Calculations on Al(Ga)–C(N) in gallium mononitride with DFT (r2SCAN) yield a charge-state transition level (3+/0) referenced to the VBM of -0.48 eV and a charge-state transition level (0/1−) referenced to the VBM of 0.44 eV. Calculations on Mg(Dy) in PdDy2BaO5 (space group P4/mbm, #127) with r2SCAN with HSE06 band edges (remark: further charges may be stable; 4f levels left out) yield a charge-state transition level (0/1−) referenced to the VBM of 0.64 eV and a charge-state transition level (0/1−) under the CBM of 3.25 eV.